MgO₄Ti₂ [P1]; DFT-HSE06; theoretical minimum direct band gap: 2.04 eV
wurtzite zinc oxide [P6₃mc], substitutional Ag impurity at the Zn site next to interstitial Li; DFT-r2SCAN; (+/0) thermodynamic transition level above the valence band edge: 0.02 eV
Cs₃NaNp₂Te₆ [C2/m]; r2SCAN+rVV10; formation enthalpy: -1.3 eV per atom
MgZn3Se4 [P-43m], Sn on Se's site; the study of a defect (r2SCAN, against HSE06's band edges); defect formation energy (DFE) with E_F at the center of the band gap, under defect-favoring growth conditions: 2.56 eV